First-principles data

- K2VBr4 (Cmmm): HSE magnitude of the largest V magnetic moment within atomic spheres 2.63 μ_B
- WMo2Te6 (P3m1, no. 156), electrons: HSE06 + spin-orbit coupling Seebeck coefficient (1e+18 cm⁻³ doping, 600 K) -678 μV K⁻¹, Seebeck coefficient (1e+19 cm⁻³ doping, 600 K) -481 μV K⁻¹, Seebeck coefficient (1e+20 cm⁻³ doping, 600 K) -287 μV K⁻¹, Seebeck coefficient (1e+21 cm⁻³ doping, 600 K) -117 μV K⁻¹